Calculated properties

r2SCAN meta-GGA gives PtCu3 [Pm-3m] ([110] axis strained uniaxially by +1%) a mass density of 12.78 g/cm³, a nearest-neighbor distance averaged over all atoms of 2.602 Å, a min. Cu–1NN distance of 2.602 Å, a maximum distance from Cu to its first-shell neighbors of 2.631 Å and a mean ε_trans of -0.345 %.
HSE06 hybrid DFT gives SrCu [P63/mmc] a volume of 32 Å³ per atom.